{"compound": "AuSrTeF", "space_group": "P4/nmm", "method": "PET-MAD-S 1.6+D3(BJ) (machine-learned potential)", "unit cell volume [Å³]": 176.1, "number of atoms in the cell": 8}
{"compound": "cubic Laves phase Ir2Gd", "method": "PBEsol", "unit cell volume (Z = 8) [Å³]": 424.1}
{"compound": "In4Se5S", "space_group": "I-4m2", "method": "r2SCAN+rVV10", "unit cell volume [Å³]": 2123, "number of formula units Z": 8}
{"compound": "Y5Sc3Sb8", "space_group": "R-3m", "method": "r2SCAN+rVV10", "unit cell volume (hexagonal axes) [Å³]": 1340, "number of formula units Z": 3}
{"compound": "Ni2ReTi3", "space_group": "P4/mmm", "method": "r2SCAN+rVV10", "unit cell volume (Z = 1) [Å³]": 83.09, "volume per atom [Å³]": 13.85}
{"compound": "ZnIrZr", "space_group": "Pnma", "method": "r²SCAN", "unit cell volume (12 atoms) [Å³]": 204.7}
{"compound": "C4H12CuN2O4", "space_group": "P2_1/c", "method": "r2SCAN+D3(BJ)", "unit cell volume [Å³]": 372.8, "number of formula units Z": 2}
{"compound": "ZnSn2HgSe4", "space_group": "C2/m", "method": "PBEsol", "unit cell volume [Å³]": 372.1, "number of atoms in the cell": 16, "volume per atom [Å³]": 23.26}
{"compound": "AlGa2In3N6", "space_group": "Cm", "method": "GFN1-xTB (tight binding)", "unit cell volume (24 atoms) [Å³]": 356.9}
{"compound": "AlSiS", "space_group": "R-3m", "method": "HSE06+D3", "unit cell volume (hexagonal axes) [Å³]": 371.7, "number of atoms in the cell": 18, "volume per atom [Å³]": 20.65}
{"compound": "Pd4WNb3Si4", "space_group": "Pm", "method": "PBEsol", "unit cell volume [Å³]": 175.9, "number of atoms in the cell": 12, "volume per atom [Å³]": 14.66}
{"compound": "Ba2RbP5O15", "space_group": "Pc", "method": "PBE", "unit cell volume (Z = 2) [Å³]": 728.6}
{"compound": "Na5V3O8", "space_group": "P1", "method": "r2SCAN+rVV10", "unit cell volume [Å³]": 167.7, "number of atoms in the cell": 16}
{"compound": "antiperovskite PbCa3O", "space_group": "Pm-3m", "method": "r²SCAN", "unit cell volume (5 atoms) [Å³]": 113.1, "volume per atom [Å³]": 22.63}
{"compound": "RuGa20Sc11O48", "space_group": "F222", "method": "r²SCAN", "unit cell volume (Z = 4) [Å³]": 3427, "volume per atom [Å³]": 10.71}
{"compound": "KSbO2", "space_group": "C2/c", "method": "r2SCAN+rVV10", "unit cell volume (16 atoms) [Å³]": 289.4}
{"compound": "LaIr3Zn2", "space_group": "P6/mmm", "method": "r²SCAN", "unit cell volume (6 atoms) [Å³]": 104.4}
{"compound": "HfTh2Sr3P6", "space_group": "C2/m", "method": "r2SCAN+rVV10", "unit cell volume [Å³]": 620.2, "number of atoms in the cell": 24}
{"compound": "HoGa3(BO3)4", "space_group": "R32", "method": "r²SCAN", "unit cell volume (hexagonal axes, Z = 3) [Å³]": 572.4, "volume per atom [Å³]": 9.540}
{"compound": "CuCdGe2O6", "space_group": "R3", "method": "PBE", "unit cell volume (hexagonal axes, Z = 3) [Å³]": 330.5}
{"compound": "Sn3SiGe", "space_group": "R3m", "method": "r²SCAN", "unit cell volume (hexagonal axes) [Å³]": 881.6, "number of formula units Z": 6, "volume per atom [Å³]": 29.39}
{"compound": "nickel germanide", "space_group": "Pm-3m", "method": "MACE-MPA-0 (machine-learned potential)", "unit cell volume (2 atoms) [Å³]": 26.30, "volume per atom [Å³]": 13.15}
{"compound": "TiW3", "space_group": "C2/m", "method": "r²SCAN", "unit cell volume (Z = 4) [Å³]": 254.7}
{"compound": "GdCs5O4", "space_group": "P2_1/m", "method": "r²SCAN", "unit cell volume (20 atoms) [Å³]": 577.8}
{"compound": "PdFeCo2Se6", "space_group": "R3", "method": "r²SCAN", "unit cell volume (hexagonal axes, 30 atoms) [Å³]": 537.6, "volume per atom [Å³]": 17.92}
{"compound": "SbTeS5", "space_group": "P1", "method": "r2SCAN+rVV10", "unit cell volume [Å³]": 407.1, "number of formula units Z": 2}
{"compound": "TiMgPBr", "space_group": "Pmm2", "method": "PBEsol", "unit cell volume (Z = 1) [Å³]": 100.2}
{"compound": "La5NS4", "space_group": "R-3m", "method": "r²SCAN", "unit cell volume (hexagonal axes) [Å³]": 719.4, "number of formula units Z": 3}
{"compound": "AlCu7", "space_group": "P2/m", "method": "PET-OMat-S (machine-learned potential)", "unit cell volume (8 atoms) [Å³]": 97.20}
{"compound": "GaRh2Ge2", "space_group": "P-3m1", "method": "r²SCAN", "unit cell volume [Å³]": 78.70, "number of formula units Z": 1}
{"compound": "Cd4Au4InSn3", "space_group": "P-43m", "method": "PBEsol", "unit cell volume [Å³]": 275.4, "number of formula units Z": 1}
{"compound": "Sr2P4O12·6H2O", "space_group": "P-1", "method": "r²SCAN", "unit cell volume [Å³]": 376.6, "number of atoms in the cell": 36}